DFT results

BaAg$_4$Zn$_2$ [I4/mmm] by r²SCAN -> main component V$_{zz}$ of the EFG tensor at Zn 0.38 ×10²¹ V/m², η$_Q$(Zn) 0.00, absolute value of eQV_zz/h at the zinc nucleus 1.11 MHz, maximum zinc nuclear quadrupole resonance (NQR) frequency 0.332 MHz
GaAsO4 [C2221] by r²SCAN -> main component V$_{zz}$ of the EFG tensor at Ga -2.45 ×10²¹ V/m², η$_Q$(Ga) 0.12, absolute value of eQV_zz/h at the gallium nucleus 10.1 MHz, maximum gallium nuclear quadrupole resonance (NQR) frequency 5.08 MHz, main component V$_{zz}$ of the EFG tensor at As -1.53 ×10²¹ V/m², η$_Q$(As) 0.56
Ca$_4$CuAg [C2/c] by r²SCAN -> main component V$_{zz}$ of the EFG tensor at Cu 1.88 ×10²¹ V/m², η$_Q$(Cu) 0.59, absolute value of eQV_zz/h at the copper nucleus 9.98 MHz, maximum copper nuclear quadrupole resonance (NQR) frequency 5.27 MHz, main component V$_{zz}$ of the EFG tensor at Ag 1.23 ×10²¹ V/m², η$_Q$(Ag) 0.21
Rb$_3$Co$_2$Cl$_8$ [R$\bar{3}$m] by r2SCAN+U+rVV10 -> main component V$_{zz}$ of the EFG tensor at Co -7.77 ×10²¹ V/m², η$_Q$(Co) 0.18, absolute value of eQV_zz/h at the cobalt nucleus 78.9 MHz, maximum cobalt nuclear quadrupole resonance (NQR) frequency 16.9 MHz
RbRhAs [P4/nmm] by r2SCAN+rVV10 -> main component V$_{zz}$ of the EFG tensor at As -5.82 ×10²¹ V/m², η$_Q$(As) 0.00, absolute value of eQV_zz/h at the arsenic nucleus 43.7 MHz, maximum arsenic nuclear quadrupole resonance (NQR) frequency 21.9 MHz
Mg$_2$MnPuO$_6$ [R3] by r2SCAN+U -> main component V$_{zz}$ of the EFG tensor at Mn 0.078 ×10²¹ V/m², η$_Q$(Mn) 0.00, absolute value of eQV_zz/h at the manganese nucleus 0.625 MHz, maximum manganese nuclear quadrupole resonance (NQR) frequency 0.188 MHz
Sc$_3$Zr$_3$In [P6$_3$/m] by r²SCAN -> main component V$_{zz}$ of the EFG tensor at Sc -2.28 ×10²¹ V/m², η$_Q$(Sc) 0.00, absolute value of eQV_zz/h at the scandium nucleus 12.1 MHz, maximum scandium nuclear quadrupole resonance (NQR) frequency 2.60 MHz, main component V$_{zz}$ of the EFG tensor at Zr -3.41 ×10²¹ V/m², η$_Q$(Zr) 0.11
La2PdZn3Ga4 [P-4m2] by r²SCAN -> main component V$_{zz}$ of the EFG tensor at La 4.06 ×10²¹ V/m², η$_Q$(La) 0.69, absolute value of eQV_zz/h at the lanthanum nucleus 20.2 MHz, maximum lanthanum nuclear quadrupole resonance (NQR) frequency 4.12 MHz, main component V$_{zz}$ of the EFG tensor at Pd -1.29 ×10²¹ V/m², η$_Q$(Pd) 0.00